Computed values

[r2SCAN+SOC] NbWMn4 (P-3m1): unit cell volume (Z = 2) = 150.2 Å³, volume per atom = 12.51 Å³
[DFT (r2SCAN)] NbRuAs (Ima2): cell volume V (Z = 12) = 552.2 Å³
[DFT-LDA] Nb4Ru5Pt (C2/m): cell volume = 300.4 Å³, number of atoms in the cell = 20, volume per atom = 15.02 Å³
[PET-MAD-S 1.6 (machine-learned potential)] BaSr2CdGe4Si (Cm): unit cell volume (Z = 2) = 467.8 Å³
[DFT (r2SCAN)] KGdTe4 (P4/nbm): unit-cell volume = 417.5 Å³, number of formula units Z = 2, volume per atom = 34.79 Å³
[DFT (PBEsol)] Ag3AuCu2Sn2 (Amm2): unit cell volume = 270.6 Å³, number of formula units Z = 2
[DFT (r2SCAN)] rock salt AgCl: volume of the conventional unit cell (8 atoms) = 170.1 Å³
[DFT (r2SCAN)] BaAu (Pnma): unit cell volume (8 atoms) = 267.4 Å³
[PBEsol+D3(BJ)] SrZnO2 (Pnma) (remark: doubtful: this method may have relaxed the cell to another structure than the given one): unit-cell volume (16 atoms) = 203.7 Å³
[PET-OMAD-S (machine-learned potential)] InGa6As5Sb2 (Imm2): unit cell volume = 701.4 Å³, number of atoms in the cell = 28
[DFT (PBEsol)] K2AgSbO4 (I-4): unit cell volume (Z = 2) = 287.9 Å³
[hybrid DFT (HSE06)] HgCd3STe3 (Amm2): unit cell volume = 524.7 Å³, number of formula units Z = 2
[DFT (r2SCAN)] ZrMoGe (Pnma): cell volume = 209.6 Å³, number of formula units Z = 4
[N12] CaAl2B2O7 (R32): conventional cell volume (hexagonal axes, Z = 3) = 462.7 Å³, volume per atom = 12.85 Å³
[r2SCAN+rVV10] Zn2GeO4 (Imma): unit cell volume = 289.6 Å³, number of formula units Z = 4, volume per atom = 10.34 Å³
[DFT (r2SCAN)] TaRh3Ga2 (P4/mmm): volume of the unit cell = 85.02 Å³, number of formula units Z = 1
[DFT (r2SCAN)] Sc6Al4N3 (Cmcm): unit cell volume (156 atoms) = 2420 Å³
[PET-OMat-S (machine-learned potential)] Al3BN2Sb2 (Cm): conventional cell volume = 260.9 Å³, number of formula units Z = 2, volume per atom = 16.30 Å³
[DFT (r2SCAN)] HfPN3 (Amm2): cell volume V (Z = 2) = 141.4 Å³, volume per atom = 14.14 Å³
[MACE-MPA-0 (machine-learned potential)] HfZrGe2O8 (Cm): unit-cell volume = 306.9 Å³, number of formula units Z = 2
[r2SCAN+U+rVV10] Cu14MgO16 (P1): volume of the unit cell (Z = 1) = 314.0 Å³
[DFT (PBE)] In (Fm-3m): cell volume (4 atoms) = 109.1 Å³
[DFT (r2SCAN)] TiPtPb (F-43m): unit-cell volume (12 atoms) = 249.4 Å³
[r2SCAN+rVV10] Cd(H2PO2)2 (C2/c): volume of the conventional unit cell = 514.8 Å³, number of atoms in the cell = 44